Within r2SCAN+U, La4CoO8 in Cmmm is found to have a mean Bader charge (La) of 2.12 e, a mean Bader charge (Co) of 1.57 e and a mean Bader charge (O) of -1.25 e. Within r2SCAN, SrCaRh2Ge2 in P4mm is found to have a mean interband ε2 from 800 to 2500 nm of 19. Fe2MnAl in I4mm was studied in r2SCAN, where its thermal pressure at 300 K (a) equals 4.9 MPa/K, its thermal pressure at 300 K (b) equals 4.9 MPa/K and its thermal pressure at 300 K (c) equals 2.9 MPa/K. TiAgAl5 in P4/mmm was studied in PBEsol, where its calculated band gap equals 0.0 eV. BaTiS3 in Pna2_1 was studied in r2SCAN+rVV10, where its magnetic moment equals 0.0 μB per atom. Within r2SCAN+rVV10, CuGa3As2Se2 in P-4m2 is found to have a lattice thermal conductivity along a at 300 K by the Boltzmann equation in r2SCAN of 13.01 W/(m K), a lattice thermal conductivity along b at 300 K by the Boltzmann equation in r2SCAN of 13.01 W/(m K), a lattice thermal conductivity along c at 300 K by the Boltzmann equation in r2SCAN of 8.46 W/(m K), a free path beyond which half of the heat is carried at 300 K by the Boltzmann equation in r2SCAN of 141.6 nm, a mean lattice thermal conductivity with one isotope of each element at 300 K by the Boltzmann equation in r2SCAN of 11.66 W/(m K) and a share of the heat-carrying phonons' scattering that is by four-phonon collisions at 300 K by the Boltzmann equation in r2SCAN of 11.7 %. Within r2SCAN+rVV10, Y8PtGe3Te4 in R-3m is found to have a states at the Fermi level of 0.37 per eV per atom. HfZr2Ni4Ge4 in Immm was studied in r2SCAN+rVV10, where its calculated band gap equals 0.0 eV. Within r2SCAN, PrOsPO in P4/nmm is found to have a bulk modulus of 124 GPa. MgHgO2 in C2/c was studied in r2SCAN, where its hole mass (along b) equals 1.0 m_e, its hole mass (normal to the ab plane) equals 1.1 m_e and its hole mass (along a) equals 1.9 m_e. Within HSE06 with spin–orbit coupling, CB electrons in NaSi in C2/c is found to have a highest power factor over relaxation time (300 K) of 20 ×10¹⁰ W/(m K² s), a highest power factor over relaxation time (600 K) of 56 ×10¹⁰ W/(m K² s) and a highest power factor over relaxation time (900 K) of 82 ×10¹⁰ W/(m K² s). K2TiWN4 in I-4 was studied in WC, where its electron effective mass equals 0.74 electron masses.